First-principles data

| compound | symmetry | theory | result |
|---|---|---|---|
| BaPd3Si2 | P6/mmm | DFT-r2SCAN | bare Drude plasma energy 4.28 eV; minimum principal-axis bare plasma energy ħω_p,min 3.80 eV; energy of the lowest-lying plasmon 11.35 eV; −Re(ε)/Im(ε) at a wavelength of 633 nm 0.48; solar energy absorption of an opaque layer 45 %; T<sub>vis</sub> of a 10 nm film 45 % |
| RhPtGaAl | P4mm | DFT-r2SCAN | bare Drude plasma energy 6.20 eV; minimum principal-axis bare plasma energy ħω_p,min 4.10 eV; energy of the lowest-lying plasmon 19.68 eV; −Re(ε)/Im(ε) at a wavelength of 633 nm 0.48; solar energy absorption of an opaque layer 38 %; T<sub>vis</sub> of a 10 nm film 44 % |
| HfPd<sub>3</sub> | R-3m | DFT-r2SCAN | bare Drude plasma energy 3.14 eV; minimum principal-axis bare plasma energy ħω_p,min 2.97 eV; energy of the lowest-lying plasmon 10.39 eV; solar energy absorption of an opaque layer 47 %; T<sub>vis</sub> of a 10 nm film 13 %; spectral extent of optical hyperbolicity 0.00 eV |
| V4W2Al3C3 | C2/c | DFT-r2SCAN | bare Drude plasma energy 4.05 eV; minimum principal-axis bare plasma energy ħω_p,min 2.56 eV; energy of the lowest-lying plasmon 22.22 eV; solar energy absorption of an opaque layer 48 %; T<sub>vis</sub> of a 10 nm film 33 %; spectral extent of optical hyperbolicity 0.00 eV |
| ScHfSnC | P6<sub>3</sub>mc | DFT-r2SCAN | bare Drude plasma energy 3.89 eV; minimum principal-axis bare plasma energy ħω_p,min 1.42 eV; energy of the lowest-lying plasmon 15.60 eV; solar energy absorption of an opaque layer 46 %; T<sub>vis</sub> of a 10 nm film 27 %; spectral extent of optical hyperbolicity 0.06 eV |
| CoAl<sub>2</sub> | Fddd | DFT-r2SCAN | bare Drude plasma energy 3.99 eV; minimum principal-axis bare plasma energy ħω_p,min 3.34 eV; energy of the lowest-lying plasmon 18.81 eV; solar energy absorption of an opaque layer 45 %; T<sub>vis</sub> of a 10 nm film 35 %; spectral extent of optical hyperbolicity 0.00 eV |
| ZrW<sub>6</sub>Mo<sub>5</sub> | Immm | DFT-r2SCAN | bare Drude plasma energy 6.06 eV; minimum principal-axis bare plasma energy ħω_p,min 5.76 eV; energy of the lowest-lying plasmon 15.25 eV; −Re(ε)/Im(ε) at a wavelength of 633 nm 0.05; solar energy absorption of an opaque layer 35 %; T<sub>vis</sub> of a 10 nm film 17 % |
| Rh<sub>4</sub>Zn<sub>2</sub>GaGe | P4/mmm | DFT-r2SCAN | bare Drude plasma energy 4.80 eV; minimum principal-axis bare plasma energy ħω_p,min 4.73 eV; energy of the lowest-lying plasmon 19.44 eV; solar energy absorption of an opaque layer 47 %; T<sub>vis</sub> of a 10 nm film 24 %; spectral extent of optical hyperbolicity 0.00 eV |
| Y<sub>6</sub>AlSe<sub>3</sub>S<sub>2</sub> | C2/m | DFT-r2SCAN | bare Drude plasma energy 3.54 eV; minimum principal-axis bare plasma energy ħω_p,min 2.77 eV; energy of the lowest-lying plasmon 16.78 eV; −Re(ε)/Im(ε) at a wavelength of 633 nm 0.30; solar energy absorption of an opaque layer 49 %; T<sub>vis</sub> of a 10 nm film 54 % |
| CaCoSi<sub>3</sub> | I4mm | DFT-r2SCAN | bare Drude plasma energy 4.02 eV; minimum principal-axis bare plasma energy ħω_p,min 3.75 eV; energy of the lowest-lying plasmon 17.20 eV; −Re(ε)/Im(ε) at a wavelength of 633 nm 0.03; solar energy absorption of an opaque layer 42 %; T<sub>vis</sub> of a 10 nm film 25 % |
| NbBi | Pmma | r2SCAN+rVV10 | bare Drude plasma energy 3.77 eV; minimum principal-axis bare plasma energy ħω_p,min 2.83 eV; energy of the lowest-lying plasmon 18.01 eV; solar energy absorption of an opaque layer 44 %; T<sub>vis</sub> of a 10 nm film 18 %; spectral extent of optical hyperbolicity 0.00 eV |
| Ca<sub>2</sub>NiIr<sub>3</sub>As<sub>4</sub> | P-4m2 | DFT-r2SCAN | bare Drude plasma energy 3.92 eV; minimum principal-axis bare plasma energy ħω_p,min 2.15 eV; energy of the lowest-lying plasmon 19.10 eV; −Re(ε)/Im(ε) at a wavelength of 633 nm 0.35; solar energy absorption of an opaque layer 43 %; T<sub>vis</sub> of a 10 nm film 41 % |
| MnNiRuAl | F-43m | DFT-r2SCAN | bare Drude plasma energy 1.95 eV; energy of the lowest-lying plasmon 17.50 eV; solar energy absorption of an opaque layer 45 %; T<sub>vis</sub> of a 10 nm film 20 %; mean ε2 over 800–2500 nm (interband only, no Drude term) 29 |
| MgAg<sub>3</sub>Ga<sub>3</sub> | R-3 | DFT-r2SCAN | bare Drude plasma energy 5.18 eV; minimum principal-axis bare plasma energy ħω_p,min 4.88 eV; energy of the lowest-lying plasmon 11.89 eV; solar energy absorption of an opaque layer 37 %; T<sub>vis</sub> of a 10 nm film 12 %; spectral extent of optical hyperbolicity 0.00 eV |
| ScHf<sub>5</sub>P<sub>6</sub> | C2/m | DFT-r2SCAN | bare Drude plasma energy 5.73 eV; minimum principal-axis bare plasma energy ħω_p,min 5.25 eV; energy of the lowest-lying plasmon 19.39 eV; solar energy absorption of an opaque layer 41 %; T<sub>vis</sub> of a 10 nm film 45 %; spectral extent of optical hyperbolicity 0.00 eV |
| LiPdPtGa | I-4m2 | DFT-r2SCAN | bare Drude plasma energy 6.96 eV; minimum principal-axis bare plasma energy ħω_p,min 5.90 eV; energy of the lowest-lying plasmon 17.63 eV; −Re(ε)/Im(ε) at a wavelength of 633 nm 0.59; solar energy absorption of an opaque layer 32 %; T<sub>vis</sub> of a 10 nm film 31 % |
| Ru4RhPt4 | I4/mmm | DFT-r2SCAN | bare Drude plasma energy 5.19 eV; minimum principal-axis bare plasma energy ħω_p,min 5.02 eV; −Re(ε)/Im(ε) at a wavelength of 633 nm 0.90; solar energy absorption of an opaque layer 20 %; T<sub>vis</sub> of a 10 nm film 9 %; spectral extent of optical hyperbolicity 0.00 eV |
| Sc<sub>6</sub>Pd<sub>5</sub>Sn | Cmmm | DFT-r2SCAN | bare Drude plasma energy 4.17 eV; minimum principal-axis bare plasma energy ħω_p,min 3.89 eV; energy of the lowest-lying plasmon 12.25 eV; −Re(ε)/Im(ε) at a wavelength of 633 nm 0.44; solar energy absorption of an opaque layer 42 %; T<sub>vis</sub> of a 10 nm film 53 % |
| La2ScAg | Imm2 | DFT-r2SCAN | bare Drude plasma energy 2.95 eV; minimum principal-axis bare plasma energy ħω_p,min 2.56 eV; energy of the lowest-lying plasmon 10.90 eV; −Re(ε)/Im(ε) at a wavelength of 633 nm 0.43; solar energy absorption of an opaque layer 35 %; T<sub>vis</sub> of a 10 nm film 25 % |
| Sr<sub>2</sub>InBiP | P2<sub>1</sub>/m | r2SCAN+rVV10 | bare Drude plasma energy 2.01 eV; minimum principal-axis bare plasma energy ħω_p,min 1.46 eV; energy of the lowest-lying plasmon 11.00 eV; solar energy absorption of an opaque layer 66 %; T<sub>vis</sub> of a 10 nm film 45 %; spectral extent of optical hyperbolicity 0.00 eV |
| CeIrAlH<sub>2</sub> | P6<sub>3</sub>/mmc | DFT-r2SCAN | bare Drude plasma energy 2.94 eV; minimum principal-axis bare plasma energy ħω_p,min 2.55 eV; energy of the lowest-lying plasmon 15.26 eV; −Re(ε)/Im(ε) at a wavelength of 633 nm 0.04; solar energy absorption of an opaque layer 53 %; T<sub>vis</sub> of a 10 nm film 49 % |
| YZr<sub>2</sub>Al<sub>2</sub> | P4/mbm | DFT-r2SCAN | bare Drude plasma energy 3.74 eV; minimum principal-axis bare plasma energy ħω_p,min 2.48 eV; energy of the lowest-lying plasmon 15.06 eV; solar energy absorption of an opaque layer 47 %; T<sub>vis</sub> of a 10 nm film 35 %; spectral extent of optical hyperbolicity 0.00 eV |
| Rh<sub>6</sub>CuZn<sub>5</sub> | Immm | DFT-r2SCAN | bare Drude plasma energy 5.31 eV; minimum principal-axis bare plasma energy ħω_p,min 4.97 eV; energy of the lowest-lying plasmon 19.19 eV; −Re(ε)/Im(ε) at a wavelength of 633 nm 0.18; solar energy absorption of an opaque layer 33 %; T<sub>vis</sub> of a 10 nm film 31 % |
| SrNb<sub>3</sub>Se<sub>6</sub> | P6<sub>3</sub>/mcm | r2SCAN+rVV10 | bare Drude plasma energy 1.94 eV; minimum principal-axis bare plasma energy ħω_p,min 1.18 eV; energy of the lowest-lying plasmon 0.67 eV; transparency bandwidth above the plasmon resonance 1.03 eV; solar energy absorption of an opaque layer 69 %; T<sub>vis</sub> of a 10 nm film 37 % |
| Ni<sub>5</sub>Zn<sub>3</sub> | Cmmm | DFT-r2SCAN | bare Drude plasma energy 4.49 eV; minimum principal-axis bare plasma energy ħω_p,min 3.99 eV; energy of the lowest-lying plasmon 11.36 eV; −Re(ε)/Im(ε) at a wavelength of 633 nm 0.54; solar energy absorption of an opaque layer 34 %; T<sub>vis</sub> of a 10 nm film 27 % |
| CeCm<sub>4</sub>N<sub>5</sub> | R-3m | DFT-r2SCAN | bare Drude plasma energy 2.00 eV; minimum principal-axis bare plasma energy ħω_p,min 1.09 eV; energy of the lowest-lying plasmon 14.97 eV; solar energy absorption of an opaque layer 67 %; T<sub>vis</sub> of a 10 nm film 52 %; spectral extent of optical hyperbolicity 0.00 eV |
| tetrapalladium sulfide | P-42<sub>1</sub>c | DFT-r2SCAN | bare Drude plasma energy 2.65 eV; minimum principal-axis bare plasma energy ħω_p,min 2.09 eV; −Re(ε)/Im(ε) at a wavelength of 633 nm 0.01; solar energy absorption of an opaque layer 45 %; T<sub>vis</sub> of a 10 nm film 32 %; spectral extent of optical hyperbolicity 0.00 eV |
| PdAu<sub>2</sub>Te<sub>6</sub> | P-31m | r2SCAN+rVV10 | bare Drude plasma energy 6.36 eV; minimum principal-axis bare plasma energy ħω_p,min 6.07 eV; energy of the lowest-lying plasmon 16.58 eV; −Re(ε)/Im(ε) at a wavelength of 633 nm 1.8; solar energy absorption of an opaque layer 18 %; T<sub>vis</sub> of a 10 nm film 25 % |
| BaAl<sub>2</sub>Si<sub>2</sub> | I4/mmm | DFT-r2SCAN | bare Drude plasma energy 2.93 eV; minimum principal-axis bare plasma energy ħω_p,min 2.73 eV; energy of the lowest-lying plasmon 12.57 eV; solar energy absorption of an opaque layer 57 %; T<sub>vis</sub> of a 10 nm film 25 %; spectral extent of optical hyperbolicity 0.00 eV |
| ScNiCuIn | F-43m | DFT-r2SCAN | bare Drude plasma energy 4.78 eV; energy of the lowest-lying plasmon 13.19 eV; −Re(ε)/Im(ε) at a wavelength of 633 nm 0.56; solar energy absorption of an opaque layer 42 %; T<sub>vis</sub> of a 10 nm film 40 %; mean ε2 over 800–2500 nm (interband only, no Drude term) 31 |
| Ba<sub>2</sub>Pd | Pnnm | DFT-r2SCAN | bare Drude plasma energy 1.81 eV; minimum principal-axis bare plasma energy ħω_p,min 1.73 eV; energy of the lowest-lying plasmon 5.59 eV; −Re(ε)/Im(ε) at a wavelength of 633 nm 0.75; solar energy absorption of an opaque layer 50 %; T<sub>vis</sub> of a 10 nm film 58 % |
| Sr<sub>2</sub>Pt<sub>3</sub>ZnSi<sub>4</sub> | P-4m2 | DFT-r2SCAN | bare Drude plasma energy 5.01 eV; minimum principal-axis bare plasma energy ħω_p,min 3.63 eV; energy of the lowest-lying plasmon 15.84 eV; −Re(ε)/Im(ε) at a wavelength of 633 nm 0.63; solar energy absorption of an opaque layer 38 %; T<sub>vis</sub> of a 10 nm film 38 % |